formula; symmetry; functional; result
Br2 Cl3 Cs2 I1 Pb2; Pmm2; MACE-MPA-0 (machine-learned potential); "volume of the unit cell 422.9 Å³; number of formula units Z 1"
hafnium carbide HfC2; P6/mmm; DFT-PBEsol; "unit cell volume 28.06 Å³; number of formula units Z 1; volume per atom 9.353 Å³"
potassium indium telluride KInTe2; I4/mcm; PET-OMat-S (machine-learned potential); volume of the unit cell (Z = 4) 583.7 Å³
CsBi3Se5; Pnma; DFT-HSE06; unit cell volume (Z = 4) 1202 Å³